DFT results

r²SCAN+rVV10 run on CsCr2F6 (space group P212121) (remark: the magnetic order is undecided) finished: net moment = 0.00 μB per formula unit
r²SCANh run on Li4MgMnN4 (space group I-42m) finished: total magnetic moment = 1.0 μB per formula unit
PBE run on CaMgAsH (space group P3m1) finished: total magnetic moment per formula unit = 0.00 μB
r²SCAN run on InNb3O6 (space group P-421m) finished: total spin moment per formula unit = 0.00 μB
revTPSS run on Sc₄PdZn₃ (space group P4/mmm) finished: total magnetic moment = 0.00 μB/formula unit
r²SCANh run on KYNiCl₆ (space group P312) (remark: another spin order may be lower) finished: net magnetic moment = 2.00 μB/formula unit
r²SCAN+rVV10 run on CdCl₂·H₂O (space group Pnma) finished: total spin moment = 0.00 μB per formula unit
r²SCAN run on Yb2GaSi2 (space group P4/mbm) finished: total magnetic moment = 0.00 μB/formula unit
r²SCAN run on stannite Cu₂MnSnSe₄ finished: magnetic moment = 0.00 μB/formula unit
LDA run on VNiP (space group Pnma) finished: magnetic moment = 0.00 μB per formula unit
r²SCAN run on Lu₄BiO₄Br (space group Cmmm) finished: magnetic moment = 0.00 μB per formula unit
r²SCAN run on Ta₂Mn₃Ir (space group R3̄m) finished: magnetic moment = 0.00 μB per formula unit
PBE run on Ti2TaNb2Ru5 (space group R-3m) finished: total magnetic moment = 0.00 μB per formula unit
r²SCAN run on Ti₃Co₂Au₂ (space group I4/mmm) (remark: the magnetic order is undecided) finished: total magnetic moment = 2.9 μB per formula unit
r²SCAN run on TiRu2OsAl2 (space group Pmma) finished: magnetic moment = 0.00 μB/formula unit
TASK run on TiMnPtIn (space group F-43m) (remark: doubtful; another spin order may be lower) finished: net moment = 2.97 μB/formula unit